Calculations on cobalt(II) oxide (CoO) (Cmc2_1) with r2SCAN+U yield a total spin moment of 0.00 μB per formula unit.
Calculations on slaked lime (Ca(OH)2) (Pca2_1) with r2SCAN+D3 yield a total spin moment of 0.00 μB per formula unit.
Calculations on Zr2TiPdN (P4/mmm) with DFT (r2SCAN) yield a total spin moment of 0.85 μB per formula unit.
With DFT (r2SCAN), we obtain for LiDySe2 (R-3m) (remark: 4f moments left out) a total spin moment of 0.00 μB per formula unit.